Q: What does r²SCAN give for the zirconium zinc antimonide Zr2ZnSb3 in No. 115?
A: The wavelength (dip in reflectance) is 560 nm and the reflectance (dip in reflectance) is 40 %.

Task: estimate the r²SCAN result for the lead germanide PbGe5 in No. 115.
Answer: density 6.147 g/cm³, mean distance to the nearest neighbour 2.539 Å, lattice constant a 4.153 Å, lattice constant c 17.86 Å and mean distance from the Pb site to its 4 nearest neighbours 2.682 Å